Simulation summary

r2SCAN+rVV10 run on LiCaSb (P4/nmm) finished: heat of formation = -1.09 eV atom⁻¹
HSE06+D3 run on triclinic selenium monosulfide (P1, triclinic), +1.5% biaxial strain parallel to (010) finished: lowest Γ-point phonon frequency excluding acoustic modes (imaginary reported as negative) = 52.46 cm-1
r2SCAN run on amorphous Ta0.5Al0.26Si0.24O2.12 (remark: a learned potential made the glass) finished: ε_s = 10.495
r2SCAN run on tetragonal BaGe2PdSi (I4mm, tetragonal), +0.75% biaxial strain parallel to (001) finished: mean density of states in a window of roughly ±0.2 eV centred on E_F = 0.379 states/eV per atom, strain energy per atom = 0.900 meV atom⁻¹, average in-plane stress (tensile positive) = 1.031 GPa
r2SCAN+U run on NiZnP2O7 (C2/m, monoclinic), randomly substituted solid solution finished: avg. NN spacing (Ni–O) = 2.04 Å, avg. NN spacing (Zn–O) = 2.03 Å
HSE06 run on MgTi2Pt3 (P4/mmm) finished: cell volume per atom = 15.3 Å³ per atom
MN15-L run on face-centered cubic gold, Zr substitutional (Zr(Au)), 1 out of 27 finished: mean density of states in a window of roughly ±0.4 eV centred on E_F = 0.365 states/eV per atom
r2SCAN+rVV10 run on monoclinic Se3Ta2 (C2/m, monoclinic) finished: ⟨V_Bader⟩(Ta) = 14.7 Å³, ⟨V_Bader⟩(Se) = 27.3 Å³